First-principles data

Within r2SCAN+rVV10, orthorhombic Br<sub>3</sub>K (space group Pbca) is found to have a volume of the unit cell (16 atoms) of 526.7 Å³.

Within PBE, orthorhombic Al<sub>2</sub>Mg (space group Cmcm) is found to have a volume of the unit cell of 220.1 Å³ and a number of atoms in the cell of 12.

rhombohedral F<sub>6</sub>RaSn (space group R-3) was studied in r2SCAN, where its volume of the unit cell (hexagonal axes, 24 atoms) equals 369.5 Å³.

Within r2SCAN, orthorhombic Cu<sub>6</sub>Ga<sub>5</sub>Sc<sub>3</sub> (space group Immm) is found to have a volume of the unit cell (Z = 2) of 423.1 Å³.

orthorhombic FeLi<sub>4</sub>P<sub>2</sub> (space group Immm) was studied in MACE-MPA-0 (machine-learned potential), where its volume of the unit cell equals 294.1 Å³ and its number of atoms in the cell equals 14.

Within r2SCAN, tetragonal B<sub>2</sub>NbTa<sub>2</sub> (space group P4/mbm) is found to have a volume of the unit cell of 125.9 Å³, a number of atoms in the cell of 10 and a volume per atom of 12.59 Å³.

Within PET-OMAD-S (machine-learned potential), ScGaN2 (space group P3m1) is found to have a volume of the unit cell of 153.1 Å³ and a number of atoms in the cell of 12.

Within r2SCAN+rVV10, triclinic C<sub>24</sub>H<sub>20</sub>N<sub>2</sub>O<sub>10</sub> (space group P1) is found to have a volume of the unit cell (Z = 1) of 529.8 Å³.